DFT results

Formula  Symmetry  System  Theory  Result
hP6-WB2  -  spin-orbit: if heavy  the Boltzmann equation for a metal (r2SCAN, scaled by Ziman's formula, with PBEsol's spin-orbit correction)  electrical resistivity due to phonon scattering at 77 K in the Ziman approximation, using r2SCAN with any correction for spin-orbit interaction 1.26 μΩ·cm
Ti2NbMn  P4/mmm, no. 123  -  r2SCAN  magnitude of the Nb quadrupole coupling constant 25.5 MHz; position of the highest-frequency peak in the niobium NQR spectrum 4.24 MHz; principal component of the electric field gradient at the manganese site 2.17 ×10²¹ V/m²; asymmetry parameter of the electric field gradient at Mn 0.00; magnitude of the Mn quadrupole coupling constant 17.4 MHz; position of the highest-frequency peak in the manganese NQR spectrum 5.21 MHz
Hf4C2AsSe  P-6m2, no. 187  -1.5% biaxial strain parallel to (0001)  TPSS  density of states N(E) averaged over approximately EF ± 0.2 eV 0.296 states/eV per atom
ScAuAl2  Cmcm  -  r2SCAN  mean Sc Bader volume 12.0 Å³; mean Au Bader volume 34.1 Å³; mean Al Bader volume 12.6 Å³
BaMg5  P6/mmm, no. 191  -  r2SCAN  optical reflectivity R at 450 nm 72 %; optical reflectivity R at 550 nm 74 %; optical reflectivity R at 633 nm 74 %; optical reflectivity R at 650 nm 74 %
PON3F2  P-1, no. 2  -  r2SCAN+rVV10  electron density-of-states effective mass 13 m_e; NC (300 K) 1.2e+21 per cm³; energy separation between the two lowest conduction bands 0.00 eV; effective mass (holes) 8.7 m_e; hole density-of-states effective mass 9.0 m_e; effective valence band density of states (300 K) 6.8e+20 per cm³
Cu2MgO4  I41/amd, no. 141  -  r2SCAN  energy above the ground-state hull 46 meV/atom; E_coh 4.23 eV/atom; mass density 4.55 g/cc
K2CdSiTe4  I-42m, no. 121  +2% biaxial strain parallel to (110)  HSE06  calculated Eg (direct) 1.968 eV; energy difference ΔE with respect to the unstrained lattice 3.443 meV/atom; mean in-plane stress (negative in compression) 0.790 GPa